First-principles data

## Bi2Sn2O5 in P21
r2SCAN+rVV10 results
ρ: 8.16 g/cc
E_hull (compound itself excluded from the hull): 62 meV per atom

## Ir6Cu3Mg2Zn in Cmm2
vdW-DF-cx results
density of states within about 0.4 eV of the Fermi energy: 0.734 states/eV per atom

## LuRhO3 perovskite
DFT (r2SCAN) results
shortest Rh–O distance: 2.04 Å
shortest Lu–O distance: 2.17 Å

## Co2Ni2Rh in C2/m
r2SCAN + SOC results
m_orb(Co) for M ∥ b: 0.080 μ_B
m_orb(Ni) for M ∥ b: 0.048 μ_B

## C14H14Cl2N2OZn in P-1, at a pressure of 1 GPa
r2SCANh results
computed band gap E_g: 2.5 eV

## EuCl3·6H2O in P2/c
r2SCAN+rVV10 results
avg. Bader charge (Eu): 2.23 e
avg. Bader charge (O): -1.24 e
avg. Bader charge (H): 0.62 e
avg. Bader charge (Cl): -0.73 e

## C12H14Cl8N2Sb2 in P-1
r2SCAN+rVV10 results
formation energy per atom: -0.4 eV atom⁻¹

## film of yttrium oxide (110) on beryllium selenide (110)
r2SCAN+rVV10 with HSE06 band edges results
hole barrier from Y2O3 into BeSe: -2.64 eV
electron barrier from BeSe into Y2O3: -0.30 eV

## SnZr3S8 in C2/m
r2SCAN+D3(BJ) results
min. optical phonon freq. at Γ (imag. as negative): 27.30 cm^-1

## CaMn2C2 in Fddd
DFT (r2SCAN) results
bulk elastic modulus: 123 GPa

## spinel HgAl2S4
DFT (r2SCAN) results
G: 35.1 GPa
Young's modulus: 92.9 GPa
Poisson's ratio (μ): 0.32
ρ: 4.63 g/cc
bulk modulus B: 88.1 GPa
universal anisotropy factor A_U: 1.9
lab value: density 4.68 g/cm³ (spinel, metastable high-pressure phase, X-ray density)

## Ba2AlS4 in P21/m
r2SCAN+rVV10 results
elastic stiffness C44: 23.7 GPa
elastic stiffness C55: 25.1 GPa
elastic stiffness C66: 22.8 GPa
elastic stiffness C15: -18.0 GPa
elastic stiffness C25: 0.6 GPa
elastic stiffness C35: -2.7 GPa

## Sc4RhZn2Al in R-3m
DFT (r2SCAN) results
elastic stiffness C11: 160 GPa
elastic stiffness C12: 74.0 GPa
elastic stiffness C13: 45.7 GPa
elastic stiffness C33: 201 GPa
elastic stiffness C44: 43.8 GPa
elastic stiffness C14: -18.1 GPa

## BaPtZnIn in R3m
DFT (r2SCAN) results
bulk elastic modulus: 56 GPa

## Sc7Pt2Se2 in Imm2
DFT (r2SCAN) results
elastic stiffness C44: 34.8 GPa
elastic stiffness C55: 50.4 GPa
elastic stiffness C66: 60.2 GPa

## sodium antimonide (0001) on top of tungsten disulfide (0001)
r2SCAN+rVV10 results
work of separation: 0.354 J m⁻²
shortest film–substrate distance: 3.00 Å
interfacial dipole: -1.13 eV

## monolayer Sb2Te3 on Nb(110)
r2SCAN+rVV10 results
remark: the sheet didn't stay whole
ideal work of separation (unrelaxed): 4.02 J m⁻²
monolayer–substrate separation: 2.21 Å
contact work function: 4.61 eV
vacuum-level shift ΔE_vac upon sheet adsorption: -0.0658 eV

## Ga2Se3 in R-3
DFT (r2SCAN) results
formation energy per atom: -0.5 eV atom⁻¹
lab value: Ga2Se3 (phase not stated): formation enthalpy -406 kJ/mol, or -0.841 eV/atom (298 K, emf cell)

## Ni5Rh2O8 in Immm
r2SCAN+U results
remark: the magnetic order is undecided
magnetic moment: 0.1 μB per atom

## K2PbNpS4 in P2/m
r2SCAN+rVV10 results
magnitude of the Np spin magnetic moment with spin-orbit coupling: 2.80 μ_B

## Mn5GePo3 in P4/nmm
r2SCANh results
electronic band gap (r2SCANh hybrid meta-GGA): 1.04 eV
r²SCANh direct–fundamental gap difference: 0.15 eV

## Bi12GeO20 in I23
DFT (r2SCAN) results
pressure derivative of the band gap: -21.0 meV/GPa
computed change in band gap per unit volumetric strain: 1.31 eV
computed slope of the minimum direct gap vs. ln(V/V_0): 0.74 eV
bulk modulus B: 62.6 GPa
lab value: bulk modulus 63.3 GPa

## zinc blende indium(III) phosphide, complex formed by a selenium dopant on a phosphorus site and a magnesium dopant on an indium site
hybrid DFT (HSE06) results
pairing energy for Mg_In[-] + Se_P[+] → (Mg_In-Se_P)[0] (positive = bound): 0.54 eV

## Mo0.75Pt0.25S2 in R3m, random solid solution
r2SCAN+rVV10 results
remark: The cell didn't keep the structure that is given, since its atoms lie 0.32 Å (rms) from their sites, so its values are those of a distorted form
enthalpy of mixing: 30.7 meV per atom
mixing enthalpy interaction parameter: 0.492 eV per shared site
net spin magnetic moment per atom: 0.03 μB per atom
ρ: 5.32 g/cc
(V − V_Vegard)/V_Vegard: 6.5 %

## Ag2ZnSnS4 (silver zinc tin sulfide) in I-42m, p-type transport
HSE06 + SOC results
Seebeck coefficient S at T = 900 K and doping concentration 1e+18 cm⁻³: 729 μV K⁻¹
Seebeck coefficient S at T = 900 K and doping concentration 1e+19 cm⁻³: 532 μV K⁻¹
Seebeck coefficient S at T = 900 K and doping concentration 1e+20 cm⁻³: 337 μV K⁻¹
Seebeck coefficient S at T = 900 K and doping concentration 1e+21 cm⁻³: 164 μV K⁻¹

## Ba2SrPd2 in Immm
DFT (r2SCAN) results
Im ε_inter at ħω = 3 eV: 8.2
Im ε_inter at ħω = 5 eV: 2.6

## Ba4AgAs in P2/m
hybrid DFT (HSE06) results
computed band gap E_g: 0.0 eV

## Ca2HfZrN4 in P2/m
hybrid DFT (HSE06) results
ρ: 6.439 g/cc
average nearest-neighbor distance ⟨d_NN⟩: 2.300 Å
a-axis lattice constant: 5.697 Å
b: 3.289 Å
c-axis length: 5.901 Å
lattice parameter β (conventional cell): 108.8 deg

## RuIr3O8 in Immm
DFT-PBEsol results
density of states within about 0.4 eV of the Fermi energy: 0.471 states/eV per atom

## Sc2ZnAl2 in C2/m
DFT (r2SCAN) results
bulk elastic modulus: 80 GPa

## YZr3Zn8 in P3m1
DFT (r2SCAN) results
formation energy per atom: -0.3 eV atom⁻¹

## cubic carbon(111) on top of dicalcium silicate (100), coincidence cell 2
r2SCAN+rVV10 results
shortest film–substrate distance: 1.44 Å